Computed values

AgInSnSe4 (space group Imma) was studied in r2SCAN+rVV10 (remark: without LO-TO splitting), where its highest Γ-point phonon frequency equals 227 1/cm. Within DFT-r2SCAN, O8RbS2Tl (space group R32, No. 155) (remark: has imaginary modes; without LO-TO splitting) is found to have a highest Γ-point phonon frequency of 1261 1/cm. S6SeTeZn8 (space group R3m, No. 160) was studied in Stillinger-Weber (force field) (remark: without LO-TO splitting), where its highest Γ-point phonon frequency equals 457 1/cm. Al2In3P2Sb3 (space group R3m, No. 160) ((0001) biaxial strain, ε = +1.5%) was studied in SevenNet-0 (machine-learned potential) (remark: without LO-TO splitting), where its highest Γ-point phonon frequency equals 415 1/cm. Within DFT-PBEsol, AlInSc2 (space group Pmmm, No. 47) (in the MgSc2In lattice) (remark: without LO-TO splitting) is found to have a highest Γ-point phonon frequency of 226 1/cm. ScMnNS (space group P4/mmm) was studied in DFT-PBEsol (remark: without LO-TO splitting), where its highest Γ-point phonon frequency equals 426 1/cm. Within DFT-PBEsol, Zr3CoBi (space group P21/m) (remark: without LO-TO splitting) is found to have a highest Γ-point phonon frequency of 294 1/cm. InLuRb2S4 (space group P2/m, No. 10) was studied in optPBE-vdW (remark: without LO-TO splitting), where its highest Γ-point phonon frequency equals 279 1/cm. Within DFT-PBEsol, Ag3Cd2BiO6 (space group C2/m) (remark: without LO-TO splitting) is found to have a highest Γ-point phonon frequency of 556 1/cm. RbLiZnF6 (space group P312) was studied in DFT-r2SCAN (remark: without LO-TO splitting), where its highest Γ-point phonon frequency equals 489 1/cm. Ruddlesden–Popper O7Sr3Ti2 (space group I4/mmm, No. 139) ((001) biaxial strain, ε = -1.6%) was studied in DFT-PBEsol (remark: without LO-TO splitting), where its highest Γ-point phonon frequency equals 666 1/cm. Within DFT-PBEsol, BCo (space group Pnma, No. 62) (+3% biaxial strain in (010), no Poisson relaxation) (remark: without LO-TO splitting) is found to have a highest Γ-point phonon frequency of 702 1/cm. Al4As4GaP (space group Imm2, No. 44) (at 6 gigapascals) was studied in DFT-PBEsol (remark: without LO-TO splitting), where its highest Γ-point phonon frequency equals 464 1/cm. Within DFT-PBEsol, BiO3Sc (space group R3c, No. 161) (remark: without LO-TO splitting) is found to have a highest Γ-point phonon frequency of 650 1/cm. Within HSE12s+SOC, Au2LiSi (space group Fm-3m, No. 225) (remark: without LO-TO splitting) is found to have a highest Γ-point phonon frequency of 363 1/cm. monazite-type AsLaO4 was studied in DFT-r2SCAN (remark: without LO-TO splitting), where its highest Γ-point phonon frequency equals 866 1/cm. Within PET-MAD-S 1.6+D3(BJ) (machine-learned potential), AsClTe (space group P3m1, No. 156) (remark: without LO-TO splitting) is found to have a highest Γ-point phonon frequency of 232 1/cm. CdHg4Se2Te3 (space group C2/m, No. 12) was studied in PET-MAD-S 1.6 (machine-learned potential) (remark: without LO-TO splitting), where its highest Γ-point phonon frequency equals 131 1/cm. AlAuHf (space group P63/mmc, No. 194) was studied in PET-MAD-S 1.6 (machine-learned potential) (remark: without LO-TO splitting), where its highest Γ-point phonon frequency equals 333 1/cm. Within DFT-PBEsol, InN3ScY (space group P3m1, No. 156) ((10-10) biaxial strain, ε = -0.75%) (remark: without LO-TO splitting) is found to have a highest Γ-point phonon frequency of 594 1/cm. CuMg5Y (space group P4/mmm, No. 123) was studied in PET-OMat-S (machine-learned potential) (remark: without LO-TO splitting), where its highest Γ-point phonon frequency equals 244 1/cm. K3SiTe3 (space group C2/m) was studied in r2SCAN+rVV10 (remark: without LO-TO splitting), where its highest Γ-point phonon frequency equals 448 1/cm. Within DFT-PBEsol, NiAuCu2In8 (space group I4/mmm) (remark: without LO-TO splitting) is found to have a highest Γ-point phonon frequency of 191 1/cm. AsHMgRa (space group P3m1, No. 156) was studied in DFT-r2SCAN (remark: without LO-TO splitting), where its highest Γ-point phonon frequency equals 1037 1/cm. Within PET-OMAD-S (machine-learned potential), Pb5S4Se2Sn (space group P-3m1, No. 164) (remark: without LO-TO splitting) is found to have a highest Γ-point phonon frequency of 218 1/cm. InGa3PSb2As (space group Pmm2) (-3% uniaxial strain along [001], other dimensions held) was studied in DFT-PBEsol (remark: without LO-TO splitting), where its highest Γ-point phonon frequency equals 322 1/cm. Au3Pt (space group Pm-3m, No. 221) (in the PtPd3 lattice) was studied in DFT-PBEsol (remark: without LO-TO splitting), where its highest Γ-point phonon frequency equals 220 1/cm. Within r2SCAN+rVV10, NdSe2Tl (space group R-3m, No. 166) (remark: without LO-TO splitting) is found to have a highest Γ-point phonon frequency of 161 1/cm. Within PET-OMAD-S (machine-learned potential), CdHgPbS4Zn (space group Cm, No. 8) (remark: without LO-TO splitting) is found to have a highest Γ-point phonon frequency of 300 1/cm. Within SevenNet-0 (machine-learned potential), UAl3 (space group Pm-3m) (remark: not the ground state; without LO-TO splitting) is found to have a highest Γ-point phonon frequency of 235 1/cm. CdCl2H2O2Zn (space group P3m1, No. 156) was studied in DFT-PBEsol (remark: without LO-TO splitting), where its highest Γ-point phonon frequency equals 3576 1/cm. orthorhombic perovskite GeO3Zn was studied in DFT-r2SCAN (remark: without LO-TO splitting), where its highest Γ-point phonon frequency equals 759 1/cm.